DFT results

Crystal & Symmetry & Method & Result \\
\hline
ordered Ba0.5Ca0.5Au & P63/mmc, no. 194 & r²SCAN & unit-cell volume (8 atoms) 241.3 Å³ \\
In3AlP4 & R3m & HSE06 & volume of the unit cell (hexagonal axes) 583.8 Å³; number of formula units Z 3 \\
Al4Pt7Pd5 & Amm2, no. 38 & PBEsol & unit-cell volume (Z = 2) 462.4 Å³ \\
metatitanic acid & Amm2, no. 38 & r²SCAN+D4 & volume of the unit cell 102.8 Å³; number of atoms in the cell 12; volume per atom 8.570 Å³ \\
TiZrBa2O6 & P4/mmm, no. 123 & PBEsol & volume of the unit cell 136.6 Å³; number of formula units Z 1; volume per atom 13.66 Å³ \\
BePb3S4 & P-43m & PBEsol & unit cell volume 224.3 Å³; number of formula units Z 1 \\
Al4CuCaGe2 & R-3m, no. 166 & r²SCAN & cell volume V (hexagonal axes) 461.7 Å³; number of atoms in the cell 24 \\
Ru2SrBaO6 & I-42m, no. 121 & MACE-MPA-0 (machine-learned potential) & unit cell volume 260.2 Å³; number of formula units Z 2 \\
Y3Yb2P4 & R-3m, no. 166 & r²SCAN & volume of the conventional unit cell (hexagonal axes) 678.2 Å³; number of atoms in the cell 27; volume per atom 25.12 Å³ \\
Pb2AlNbO6 & P4/mmm & PBEsol & unit cell volume (10 atoms) 121.2 Å³ \\
Cs3As2S4 & C2/c, no. 15 & r²SCAN+rVV10 & conventional cell volume 1225 Å³; number of atoms in the cell 36 \\
Ca4TeSe3 & R-3m & r²SCAN+rVV10 & unit cell volume (hexagonal axes, 24 atoms) 653.8 Å³ \\
LiBa2AlC4N8 & P212121, no. 19 & r²SCAN & unit-cell volume (64 atoms) 967.7 Å³ \\
Rh5Mg2SiB2 & P4/mbm, no. 127 & r²SCAN & cell volume 247.2 Å³; number of formula units Z 2 \\
BaMg2InGa & I4mm & HSE06 & cell volume V 280.7 Å³; number of atoms in the cell 10 \\
potassium tetrachloropalladate(II) & I4/mmm, no. 139 & r²SCAN+rVV10 & unit-cell volume 393.1 Å³; number of formula units Z 2; volume per atom 28.08 Å³ \\